Calculated properties

D03 Fe3Ni; PBEsol; cell volume V 177.5 Å³; number of atoms in the cell 16; volume per atom 11.10 Å³
RaTe [Fm-3m]; PET-MAD-S 1.6+D3(BJ) (machine-learned potential); cell volume V (Z = 4) 376.9 Å³
SrMn2P2 [P-3m1]; PET-OMat-S (machine-learned potential); cell volume V 90.98 Å³; number of formula units Z 1
SnGeSe4 [C2/m]; PET-OMAD-S+D3(BJ) (machine-learned potential); cell volume V (12 atoms) 262.6 Å³
Nb2WMo [C2/m]; LDA; cell volume V (8 atoms) 129.0 Å³
UTiSe4 [P2/m]; r2SCAN+rVV10; cell volume V (6 atoms) 157.1 Å³
Lu2C3N6 [R32]; r²SCAN; cell volume V (hexagonal axes, Z = 3) 500.4 Å³
YHfTaO6 [P-31c]; SOGGA11; cell volume V (18 atoms) 246.6 Å³